CuAuMg₂ (Fm-3m) by r2SCAN-L → cell volume V (Z = 4) 262.9 Å³
ordered SrZr₀.₅Ti₀.₅O₃ (Pmm2) by PBEsol → volume of the conventional unit cell (10 atoms) 131.5 Å³, volume per atom 13.15 Å³
PbCsI₃ (Cmcm) by HSE06 → cell volume V 953.8 Å³, number of atoms in the cell 20, volume per atom 47.69 Å³
Ni₃BaAs₃ (Pm-3) by r2SCAN → volume of the unit cell 269.9 Å³, number of atoms in the cell 14
ordered Sn₀.₅Ge₀.₂₅Si₀.₂₅O₂ (I-4) by rigid-ion Morse (force field) → cell volume (24 atoms) 251.8 Å³, volume per atom 10.49 Å³
Li4CuSi (P4/mmm) by r2SCAN+SOC → unit cell volume 113.4 Å³, number of formula units Z 1
SrSnAs2 (R-3m) by r2SCAN+rVV10 → volume of the conventional unit cell (hexagonal axes, 12 atoms) 314.0 Å³
TiPtSi (Pnma) by LDA → conventional cell volume 171.1 Å³, number of formula units Z 4
CdHg₂ (I4/mmm) by r2SCAN → volume of the unit cell (6 atoms) 143.1 Å³, volume per atom 23.85 Å³
Mo₃Hf₂N₅ (I4/mmm) by PBEsol → conventional cell volume (20 atoms) 210.9 Å³
W₂GeSi₃ (Cm) by MACE-MPA-0 (machine-learned potential) → cell volume V 167.1 Å³, number of formula units Z 2
YCl₃ (P6₃/mmc) by r2SCAN+rVV10 → unit cell volume 253.1 Å³, number of atoms in the cell 8, volume per atom 31.64 Å³
PdNi₂Si₄ (R-3m) by r2SCAN → unit cell volume (hexagonal axes) 285.0 Å³, number of formula units Z 3, volume per atom 13.57 Å³
zincblende MgTe by PBEsol → volume of the conventional unit cell 266.9 Å³, number of formula units Z 4
Sn₄PbMgSe₅S (Pm) by PBEsol → unit cell volume 306.8 Å³, number of formula units Z 1, volume per atom 25.57 Å³
AlAgPtRu (F-43m) by PBEsol → conventional cell volume 233.5 Å³, number of formula units Z 4
HfP2 (P6/mmm) by PBEsol → cell volume V 46.79 Å³, number of atoms in the cell 3
Pa₂PI₂ (P-3m1) by r2SCAN+rVV10 → unit cell volume 151.4 Å³, number of formula units Z 1, volume per atom 30.28 Å³
Pr₂Te₄O₁₁ (C2/c) by HSE06+D3 → volume of the conventional unit cell 1019 Å³, number of atoms in the cell 68
LiThRh2 (P4/mmm) by PBEsol → cell volume 67.16 Å³, number of formula units Z 1
orthorhombic MnCaO₃ by r2SCAN+U → unit cell volume 206.0 Å³, number of formula units Z 4
ordered Sn₀.₂₅Ge₀.₅Si₀.₂₅C (I-42m) by GFN1-xTB (tight binding) → volume of the conventional unit cell (16 atoms) 195.3 Å³
ZrTlCsF₈ (C2/c) by HSE06 → unit cell volume (44 atoms) 636.7 Å³
wurtzite AgBr (P6₃mc) by r2SCAN+rVV10 → cell volume V 119.0 Å³, number of atoms in the cell 4
ZnAuPd₂ (Cmmm) by r2SCAN → cell volume V 120.4 Å³, number of atoms in the cell 8
LaScBiAlO6 (R3) by MACE-MPA-0 (machine-learned potential) → cell volume (hexagonal axes, Z = 3) 399.3 Å³
SnCdO₂ (I-42d) by PBEsol → conventional cell volume 279.6 Å³, number of formula units Z 4
Ba₅GeN₂ (P2₁/m) by r2SCAN+rVV10 → unit cell volume (16 atoms) 549.1 Å³
Pt₁₀YBa (Pmmm) by r2SCAN → unit-cell volume 224.5 Å³, number of formula units Z 1
VNb₂Si₆ (C222) by r2SCAN → unit-cell volume 250.8 Å³, number of formula units Z 2
Sn₂IrCd (Cmcm) by SOGGA → conventional cell volume 324.0 Å³, number of formula units Z 4, volume per atom 20.25 Å³
AgCuAsP₃ (P-1) by r2SCAN+rVV10 → unit-cell volume 215.8 Å³, number of atoms in the cell 12